formula  space group  case  functional  remark  result
Co6TmGe6  P6/mmm, hexagonal  -  r2SCAN  -  unscreened Drude plasma frequency ħω_p 2.27 eV; lowest plasmon excitation energy 19.27 eV; opaque-surface solar absorptance α_sol 47 %; luminous transmittance T_lum for a 10 nm thin film 27 %; average imaginary part of the interband relative permittivity (800–2500 nm) 43
Zn2Sn2Sb3As  C2  -  r²SCAN + SOC  The undoped crystal's own electrons and holes change the coefficient by 10 μV/K or more up to 10¹⁸ per cm³ at 300 K, up to 10¹⁹ at 600 K and up to 10²⁰ at 900 K, and the second set's often at heavier doping and lower temperature too. Those values, of which some even have their sign reversed, hang on the gap, and on giving electrons and holes the same relaxation time. r2SCAN usually makes a gap too narrow. HSE06 gives these bands a gap of 0.35 eV  intrinsic thermopower at 600 K -90 μV K⁻¹; intrinsic thermopower at 900 K -76 μV K⁻¹
Al4CO4  Cmc2_1, orthorhombic  vanadium incorporated on the Al sublattice, site 4a: 0 0.4 0.08  r²SCAN with HSE06 band edges  -  number of unpaired spins in charge state +2 0.00; number of unpaired spins in charge state +1 1; number of unpaired spins in charge state 0 2; number of unpaired spins in charge state -1 3
Fr2AsBr5  I4mm, tetragonal  -  r²SCAN+rVV10 shifted to the HSE06 gap  -  direct absorption onset at α = 1 μm⁻¹ 3.60 eV; calculated absorption onset energy minus bandgap 0.24 eV; direct absorption onset at α = 10 μm⁻¹ 3.64 eV; absorption coefficient at 589 nm from direct transitions 0.00 per μm; photovoltaic efficiency limit of a 0.5 μm film from direct optical transitions 0.8 %
Pnma NdRhO3(100) on R-3m RbYS2(10-11)  -  -  r²SCAN+rVV10  -  interface separation energy 1.25 J/m²; minimum distance across the interface d_min 2.04 Å; interface dipole (ID) 1.32 eV
Sc5Te3  P6_3/mcm, hexagonal  -  r2SCAN  -  d ln M/d ln V 1.51; bulk modulus −V(∂P/∂V) 74.4 GPa
Cd2ZnTe2Se  Cmc21  (310) surface, ending in CdTe over CdZnTeSe  r²SCAN+rVV10  -  surface energy γ 0.38 J/m²
C5H5N6NaO  P21/c  -  r²SCAN+rVV10  -  distance to the convex hull 229 meV per atom; cohesive energy 4.80 eV per atom; density 1.74 g cm⁻³
VBaN2  Cmce, orthorhombic  -  HSE06  -  calculated direct gap Eg^dir 1.33 eV
Ba3Si2N4  Imma, orthorhombic  -  r2SCAN  -  nearest-neighbour bond length d(Si–N) 1.72 Å; nearest-neighbour bond length d(Ba–N) 2.79 Å
Cu3Ag5HP4O16  C2/c, monoclinic  -  r²SCAN+U  -  zz component of the H electric-field-gradient tensor in its principal axis system 0.51 ×10²¹ V/m²; H quadrupolar asymmetry parameter ηQ 0.03; size of the H NMR quadrupolar coupling CQ 0.035 MHz; H NQR frequency ν_NQR (highest line) 0.027 MHz
1T-RhTe2  -  -  r²SCAN+rVV10  -  interlayer sliding barrier 14.04 meV/Å^2; sliding energy barrier (higher value if there are two interlayer gaps) 14.04 meV/Å^2